DFT results

Q: What does HSE06 give for interstitial Cu in monoclinic WO3 (P21/c)?
A: The 0–0 transition energy for hole capture starting from charge state +1 is 2.45 eV, the Franck–Condon relaxation energy on hole trapping by the +1 charge state is 0.98 eV, the emission peak energy for radiative hole capture in charge state +1 is 1.47 eV and the luminescence band width at 300 K for capture of a hole by the defect with charge +1 is 0.64 eV.

Task: estimate the PET-OMAD-S (machine-learned potential) result for Al1 Ga1 Re2 Si2 (P21/m, monoclinic) (SL with (m, n) = (2, 2)).
Answer: atomic volume 13.5 Å3/atom

Q: What does r²SCAN+U with independent particles and r²SCAN+U's gap give for spinel CoCr2O4 (Fd-3m) (on the r2SCAN+U structure)?
A: The optical dielectric constant is 5.18.

Task: estimate the r2SCAN result for Ga3 Ni2 Rh1 Ti3 (P-62m, hexagonal).
Answer: shear modulus 72.3 GPa, Young's modulus E 189 GPa, Poisson's ratio 0.31, calculated density 7.54 g/cc, bulk modulus (K) 164 GPa and Ranganathan–Ostoja-Starzewski anisotropy index 0.42

Q: What does r2SCAN give for B4 Rh1 Tm1 (Pbam, orthorhombic)?
A: The stiffness coefficient c44 is 122 GPa, the stiffness coefficient c55 is 133 GPa and the stiffness coefficient c66 is 213 GPa.

Q: What does r²SCAN+rVV10 give for As1 La1 Se1 (Pnma, orthorhombic)?
A: The average Bader charge of La is 1.75 e, the average Bader charge of As is -0.54 e and the average Bader charge of Se is -1.21 e.

Q: What does r2SCAN give for Mo1 Ta1 V1 W1 (F-43m, cubic)?
A: The reflectance at a wavelength of 450 nm is 57 %, the reflectance at a wavelength of 550 nm is 57 %, the reflectance at a wavelength of 633 nm is 58 % and the reflectance at a wavelength of 650 nm is 57 %.

Q: What does rMGGAC give for Rb4 Sb2 Zn1 (R-3m, rhombohedral)?
A: The calculated minimum direct band gap is 1.795 eV.

Q: What does HSE06 give for Ag1 Cl2 (C2/m, monoclinic)?
A: The calculated direct band gap is 1.48 eV.

Q: What does r²SCAN with HSE06 band edges give for In3Mo on SiO2 (remark: a learned potential made the glass; doubtful)?
A: The hole barrier height is 5.054 eV.

Task: estimate the r²SCAN+U result for K3 Np2 O7 (P-1, triclinic).
Answer: net magnetic moment μ 0.00 μB/atom

Q: What does r2SCAN give for Ta3Al2C (P4132)?
A: The magnitude of CQ(Al) is 4.15 MHz, the highest ν_NQR(Al) is 1.24 MHz, the C-site Vzz is -0.77 ×10²¹ V/m² and the ηQ(C) is 0.00.

Q: What does r2SCAN give for amorphous Si64B26La10 oxide (remark: a learned potential made the glass)?
A: The DC dielectric constant is 5.250.

Task: estimate the HISS result for a (100) slab of Pb2 Se1 Te1 (I41/amd, tetragonal) (d_slab = 9.4 Å).
Answer: surface ionization energy 4.80 eV

Task: estimate the PET-MAD-S 1.6 (machine-learned potential) result for Pt2 Ta1 (Immm, orthorhombic).
Answer: bulk elastic modulus 219 GPa

Task: estimate the r2SCAN result for Al3 Hf1 Ni1 Pt2 Zr2 (Amm2, orthorhombic).
Answer: nearest-neighbour Ni–Al distance 2.46 Å, nearest-neighbour Pt–Al distance 2.72 Å, nearest-neighbour Hf–Pt distance 2.78 Å and nearest-neighbour Zr–Pt distance 2.80 Å